Simulation summary

HSE06 + SOC predicts that electrons in Al2MgSe4 (I-4) has a Seebeck coefficient at 900 K (doping 1e+18 per cm³) of -586 μV/K, a Seebeck coefficient at 900 K (doping 1e+19 per cm³) of -390 μV/K, a Seebeck coefficient at 900 K (doping 1e+20 per cm³) of -215 μV/K and a Seebeck coefficient at 900 K (doping 1e+21 per cm³) of -87 μV/K.

r2SCAN predicts that CrMn3 (P-4m2) has a plasma frequency of 2.71 eV, a rms Fermi velocity of 2.87 ×10⁵ m/s, a resistivity times mean free path of 20.5 ×10⁻¹⁶ Ω m², a lowest plasma frequency of 2.64 eV, a highest plasma frequency of 2.83 eV and a resistivity times mean free path along best axis of 19.8 ×10⁻¹⁶ Ω m².

r²SCAN-L gives MgLaSn6 (P4/mmm) a density of states within about 0.4 eV of the Fermi level of 0.446 states/eV per atom.

r2SCAN gives CsRb3Cd2Pb2 (Pm) an energy above hull of 2 meV/atom, a cohesive energy of 1.60 eV/atom, a density of 4.81 g/cm³ and a formation energy with spin-orbit coupling of -0.281 eV/atom.

r2SCAN gives a self-trapped electron in Bi3O7Sb (P-1) a trapping energy of 0.17 eV, a level below conduction band of 1.20 eV and a distortion energy of 1.03 eV.

r²SCAN with HSE06 band edges predicts that a Cl_O center in InO12P2STa (Cc) (site 4a at 0.44 0.45 0.36) has a unpaired electrons (charge +1) of 0.00, a unpaired electrons (charge 0) of 1 and a unpaired electrons (charge -1) of 0.00.

r²SCAN+rVV10 predicts that hexagonal CdSe(10-10) covered by hexagonal Y5Ge3(0001) has a shortest distance across of 2.78 Å and an interface dipole of -1.85 eV.

LDA (VWN) gives MoP2 (C2/m) (+3% biaxial strain in the (001) plane) a density of states within about 0.2 eV of the Fermi level of 0.337 states/eV per atom.

r²SCAN+rVV10 predicts that AmS4Tl5 (C2/m) has a calculated band gap with spin-orbit coupling of 0.00 eV.

r2SCAN predicts that Cr6PdS8 (R-3) has a formation energy of -0.81 eV/atom.

HSE06 predicts that CuGeY (P6_3mc) (remark: without LO-TO splitting) has a highest zone-center phonon frequency of 224 cm-1.

r2SCAN gives Ba2Li2O6Tc (R-3m) a volume of 13.1 Å³/atom.

r2SCAN predicts that In2SnZn (P4/mmm) has an electrons per atom (filled shells, Zn 3d) of 10, a band centre from the Fermi level (filled shells, Zn 3d) of -7.38 eV, an electrons per atom (filled shells, In 5s) of 1.3, a band centre from the Fermi level (filled shells, In 5s) of -4.86 eV, an electrons per atom (filled shells, In 5p) of 2.0 and a band centre from the Fermi level (filled shells, In 5p) of -3.95 eV.

r2SCAN gives K2NiS2 (Immm) a calculated least direct gap of 1.33 eV.

HSE06 predicts that a V_Hf center in ordered Hf0.5Zr0.5O2 (Pc) (an ordered alloy) (remark: v_Hf can rearrange into a lower defect; shallow levels aren't counted) has a lowest stable charge of -4 e.

HSE06 predicts that C4CdFe3O12 (P1) has a calculated band gap of 3.26 eV.

r²SCAN+rVV10 gives O8Pt3Zn (R-3m) a magnetisation of 0.17 T and a spin polarisation at Fermi level of -100 %.

r²SCAN+rVV10 with HSE06 band edges predicts that cubic CaO(100) grown on orthorhombic Mg2PN3(100) has a valence offset (film less substrate) of -1.44 eV and a conduction offset (film less substrate) of -1.28 eV.

PBEsol predicts that CdLaZn4 (P4/mmm) has a density of states within about 0.2 eV of the Fermi level of 0.412 states/eV per atom, an elastic constant C11 of 56.28 GPa, an elastic constant C12 of 66.09 GPa, an elastic constant C13 of 56.64 GPa, an elastic constant C33 of 122.1 GPa and an elastic constant C44 of 42.71 GPa.

strained cells' stresses (r²SCAN) gives ordered AgIn0.5Ga0.5S2 (I-4) a longitudinal modulus, as AMSET was given it of 86 GPa.

rev-vdW-DF2 predicts that an As3Ca2Pd6(10-10) slab (P-62m) (12.6 Å film) has a work function of 3.82 eV.

r2SCAN predicts that InNiSb (F-43m) has a colour CIELAB (L*) of 84, a colour CIELAB (a*) of -1, a colour CIELAB (b*) of 9 and a colour CIELAB (C*) of 9.

r²SCAN+rVV10 predicts that BaSb2Se4 (P21/c) has a mean Bader basin volume (Ba) of 27.4 Å³, a mean Bader basin volume (Sb) of 24.3 Å³ and a mean Bader basin volume (Se) of 32.7 Å³.

r²SCAN+DMFT at 600 K gives Ca4Mo3O10 (I4/mmm) a magnetic ions' share of the states at the poorer edge of the gap by DMFT, taken as 0 if there is no gap or a wide band sets it of 0.00 %.

HSE06 predicts that the (P_N + Ga_i) complex in wurtzite GaN has a net spin moment (charge +3) of 0 μB and a net spin moment (charge +1) of 0 μB.

r²SCAN+U gives a Ca2CoO6Sb(010) slab (P2_1/c) (outermost layer 2 O, subsurface Ca) a filled surface states above valence top of 0.47 eV and a tensile surface stress averaged over directions of 0.2 N/m.

r²SCAN + SOC gives AgGaGeSe4 (I-4) a undoped carriers of each sign (900 K) of 7e+15 per cm³.

r²SCAN + SOC gives Fr2K5O2Br3 (I4/mmm) a valence spin splitting of 0.00 meV, a valence spin splitting coefficient α of 0.00 eV Å, a conduction spin splitting of 0.00 meV and a conduction spin splitting coefficient α of 0.00 eV Å.

r2SCAN gives CaCl8Na6 (Fm-3m) a volume of 23.9 Å³/atom.

r2SCAN predicts that Mg2Pu (Fd-3m) has a net magnetic moment of 2.10 μB/atom.

r²SCAN with HSE06 band edges gives a V_Bi center in Aurivillius-phase Bi2O9SrTa2 (Cmc2_1) (remark: further charges may be stable) a transition level above valence band (+2/+1) of 1.13 eV, a transition level below conduction band (+2/+1) of 2.62 eV, a transition level above valence band (+1/-3) of 1.39 eV and a transition level below conduction band (+1/-3) of 2.36 eV.

r2SCAN predicts that B3NiTi (Cmcm) has a log moment slope with log volume of 2.26 and a hydrostatic bulk modulus of 257 GPa.